DFT results

According to r²SCAN, Al3V8(BO3)11 (R32) (remark: the magnetic order is undecided) has a magnetization M of 0.29 μ_B/atom.

At the Boltzmann equation in r2SCAN+U+rVV10 level, CrBr3 (P63/mcm) shows a coherence fraction κ_C/κ_L at room temperature (r2SCAN+U, BTE) of 1.13 % and a r2SCAN+U BTE mode-averaged phonon linewidth normalized by frequency at room temperature of 1.28 %.

At the r²SCAN level, HfAu2 (I4/mmm) (remark: elastically unstable) shows a C11 of 177 GPa, a C12 of 184 GPa, a C13 of 131 GPa, a C33 of 295 GPa, a C44 of 63.7 GPa and a C66 of 108 GPa.

According to r2SCAN+rVV10 shifted to the HSE06 gap, MgAl2S4 (R-3m) has an absorption threshold for vertical transitions at α = 1 μm⁻¹ of 4.21 eV, a theoretical absorption threshold measured from the band-gap energy of 1.23 eV, an absorption threshold for vertical transitions at α = 10 μm⁻¹ of 4.89 eV, a direct contribution to the absorption coefficient at 589 nm of 0.00 per μm and an ideal solar cell efficiency η (thickness L = 0.5 μm, direct absorption) of 0.8 %.

At the r²SCAN level, Hg3Pr7 (P63mc) shows an atomic volume of 33.0 Å³/atom.

According to AM05, As2CK2 (C2/m) (remark: doubtful: it includes the strain energy of another functional's geometry) has a formation enthalpy of 0.08 eV per atom.

According to r²SCAN, AuLa4Sn8 (Pmm2) has a minimum Au–Sn interatomic distance of 2.67 angstrom, a shortest Sn–Sn distance of 2.88 angstrom and a minimum La–Sn interatomic distance of 3.29 angstrom.

At the r²SCAN level, O3Pb2Rb2 (I213) (temperature: 300) shows a largest principal value of the r2SCAN BTE lattice thermal conductivity tensor at room temperature of 1.07 W/(m K), an isotopically pure average lattice thermal conductivity at room temperature (r2SCAN, BTE) of 1.10 W/(m K), a Γ_4ph/Γ_total of heat-carrying phonons at room temperature (r2SCAN, BTE) of 12.6 %, a phonon mean free path at 50% cumulative lattice thermal conductivity at room temperature (BTE, r2SCAN) of 38.7 nm, a r2SCAN-BTE κ_l ∥ a at room temperature of 1.07 W/(m K) and a κ_lat,b (300 K, BTE, r2SCAN) of 1.07 W/(m K).

According to DD-RSH-CAM, a vacancy on the oxygen sublattice (V_O) in 3R-AgGaO2 (remark: further charges may be stable) has a ZPL for capture of a valence-band hole (initial charge state +1) of 1.43 eV, a Franck-Condon shift d_FC for capture of a hole by a center of charge +1 of 0.39 eV, an avg. phonon energy (h⁺ capture at q = +1) of 48 meV, a lower-bound Huang-Rhys factor for capture of a hole by the defect with charge +1 of 8.3, a classical NMP hole-capture barrier (initial charge state +1) of 0.68 eV and an emission peak energy for radiative hole capture in charge state +1 of 1.04 eV.

At the r2SCAN+rVV10 level, Pm-3m NdZn(110) on P-3m1 PdTe2(0001) shows a work of separation W_sep of 2.09 J/m^2, a minimum atom–atom distance between film and substrate of 2.69 angstrom and a Φ(NdZn) − Φ(PdTe2) of -1.56 eV.

At the r2SCAN with HSE06 band edges level, Co on Zn's site in Sr3ZnPtO6 (R-3c) shows a zero-phonon line (ZPL) for electron capture at q = +1 of 3.42 eV, a relaxation energy for electron capture in charge state +1 of 0.70 eV, a mean energy of the phonons coupled to electron capture by a center of charge +1 of 53 meV, a Huang–Rhys factor S (lower bound, electron capture, q = +1) of 13.1 and a luminescence band maximum for radiative capture of an electron by the defect with charge +1 of 2.73 eV.

At the r²SCAN level, half-Heusler YPdSb (F-43m) shows a density of 7.41 g/cc, an energy relative to the most stable decomposition products of -141 meV per atom and a cohesive energy of 4.83 eV per atom.

At the HSE06 + spin-orbit coupling level, Ba3P4Si2 (C2/c) shows a ratio of electrical conductivity to relaxation time at 600 K without doping of 4.2e-05 ×10¹⁸ per Ω m s and a ratio of electrical conductivity to relaxation time at 900 K without doping of 0.0043 ×10¹⁸ per Ω m s.

At the DD-RSH-CAM level, a selenium-on-cadmium antisite (Se_Cd) in ordered Cd0.125Zn0.875Se (F-43m) shows a charge-state transition level (−/2−) referenced to the VBM of 2.34 eV and a charge-state transition level (−/2−) under the CBM of 0.48 eV.

At the HSE06 level, NpRb2S4 (I4/mmm) shows a theoretical smallest direct gap of 1.09 eV.

At the HSE06+D3(BJ) level, an arsenic-for-sulfur substitution (As_S) (site 6 of 6) in HfPtS6Ti (P3m1) (1 of 24 replaced) (remark: doubtful) shows a total magnetic moment per cell of 0.000 μB and a max. atomic spin moment m_s of 0.000 μB.

At the r²SCAN level, Mn3Ta2S8 (Pbam) shows a C44 of 18.9 GPa, a C55 of 18.6 GPa and a C66 of 32.0 GPa.

According to r2SCAN+rVV10, BiSe6Sn5 (C2/m) has a reflectivity for light of wavelength 450 nm of 66 %, a reflectivity for light of wavelength 550 nm of 67 %, a reflectivity for light of wavelength 633 nm of 62 % and a reflectivity for light of wavelength 650 nm of 61 %.

At the r2SCAN+rVV10 level, the TiN(100)/Ga4GeO8(001) interface, fit 2 (remark: this method failed a lab check: work of separation) shows a work of separation W_sep of 1.67 J/m^2.

At the HSE06 level, Sr3RhO6 (C2/m) shows a theoretical band-gap energy of 1.30 eV.

At the r2SCANh level, Nb7O28Sn8Ta (Cm) shows an atomic volume of 14.2 Å³/atom.

According to r2SCAN+rVV10, C18H10CuN4O4 (P-1) has a V_zz(Cu) of 19.9 ×10²¹ V/m², an asymmetry parameter η of the Cu EFG tensor of 0.17, an absolute value of the nuclear quadrupole coupling constant of copper of 106 MHz and a highest nuclear quadrupole resonance frequency of copper of 53.2 MHz.

According to r²SCAN, Pd2AuZn9 (P4/mmm) has an interband ε_2 at 3 eV of 8.4 and an interband ε_2 at 5 eV of 6.0.

According to r²SCAN, Au10Mg (C2/m) has a reflectivity for light of wavelength 450 nm of 42 %, a reflectivity for light of wavelength 550 nm of 68 %, a reflectivity for light of wavelength 633 nm of 88 % and a reflectivity for light of wavelength 650 nm of 89 %.

According to rev-vdW-DF2, Hf2PtS4Se2 (Cm) (remark: doubtful) has a conduction-band effective mass of 1.12 m_0.

According to r²SCAN, ordered MgIn0.8Ga0.2 (P4/mmm) has an ε′(633 nm) of -24 and an imaginary permittivity ε″ at 633 nm of 36.

According to DD-r2SCANH, AgFrS (Cmcm) has a theoretical smallest valence-to-conduction band gap at the same k-point of 3.614 eV.

At the the RPA on formation and cohesion (on r2SCAN's orbitals) level, H6LaY2 (Immm) shows a formation energy in the random phase approximation of -0.72 eV per atom.

According to r²SCAN, BaNiRhGe2 (I-4m2) has a plasma frequency ω_p of 3.38 eV, an rms Fermi velocity ⟨v_F²⟩^(1/2) of 3.79 ×10⁵ m/s, a product of electrical resistivity ρ and carrier mean free path λ of 17.6 ×10⁻¹⁶ Ω m², a lowest Drude plasma frequency of 1.99 eV, a maximum plasma frequency of 3.90 eV and a best-axis ρλ of 13.4 ×10⁻¹⁶ Ω m².

At the r2SCAN + spin-orbit coupling level, free holes in CuS2Sc (P3m1) (remark: The undoped crystal's own electrons and holes change the coefficient by 10 μV/K or more up to 10¹⁸ per cm³ at 900 K, and the second set's often at heavier doping and lower temperature too. Those values hang on the gap, and on giving electrons and holes the same relaxation time. r2SCAN usually makes a gap too narrow. HSE06 gives these bands a gap of 1.89 eV) shows a peak τ-scaled power factor σS²/τ at room temperature under the constraint abs(S) ≥ 100 μV K⁻¹ of 12 ×10¹⁰ W/(m K² s).

At the r2SCAN+U level, FeO4RhZn (Imma) (T = 300 K) shows a lattice component of thermal conductivity (κ_l) of 25 W/(m K), an isotopically pure lattice thermal conductivity of 25 W/(m K), a phonon thermal conductivity for a grain size of 100 nm of 11 W/(m K), a lattice component of thermal diffusivity of 8.5 mm²/s, an isochoric heat capacity per unit volume of 2.90 MJ/(m³ K) and a heat-capacity-weighted relative anharmonic linewidth (% of phonon frequency) of 1.0.

At the r²SCAN level, Cl4Na2Pd (P4/ncc) (T = 300 K) shows a lattice component of thermal conductivity (κ_l) of 0.97 W/(m K), an isotopically pure lattice thermal conductivity of 0.98 W/(m K), a phonon thermal conductivity for a grain size of 100 nm of 0.83 W/(m K), a lattice component of thermal diffusivity of 0.61 mm²/s, an isochoric heat capacity per unit volume of 1.59 MJ/(m³ K) and a heat-capacity-weighted relative anharmonic linewidth (% of phonon frequency) of 5.8.